Calculated properties

orthorhombic Ni₅RhGa₂ (Pbam) by r²SCAN -> bulk resistivity times mean free path along the axis where the product is largest 14.5 ×10⁻¹⁶ Ω m², current spin polarization 18 %
monoclinic FeMoF₅ (C2/c) by HSE -> maximum absolute site-projected moment within Fe spheres 3.38 μB, maximum absolute site-projected moment within Mo spheres 1.73 μB
trigonal titanium disilicide (P3₂12), Re on the Ti site (Re_{Ti}), 1 of 9 replaced by PBEsol+SOC -> density of states N(E) averaged over approximately E_F ± 0.4 eV 0.352 states/eV per atom
tetragonal Ta₂Ru₃ (I4/mmm) by r²SCAN -> density of states at the Fermi level 0.51 per eV per atom
BeTe (F-43m), Co substituting for Be, 1 in 16 by r²SCAN+rVV10 -> total magnetic moment per cell 3 μB, highest spin magnetic moment among all atomic sites 2.317 μB
La6AuAs5 (C2/m) by r²SCAN+rVV10 -> unscreened Drude ħω_p 1.73 eV, minimum unscreened plasma energy over polarizations 1.58 eV, lowest volume plasmon energy E_p 10.88 eV, total solar absorptance of an opaque surface 64 %, visible light transmittance of a 10 nm film 38 %, width of the hyperbolic region 0.00 eV
triclinic Bi₂₅GaO₃₉ (P1), O self-interstitial (Oᵢ), Δμ at the growth limit of lowest defect ΔH_f by r²SCAN with HSE06 band edges -> formation energy for E_F in the middle of the band gap 0.55 eV
Cs3AlF6 (I4/mmm) by TASK -> hole conductivity effective mass (directional harmonic mean) 4.255 m0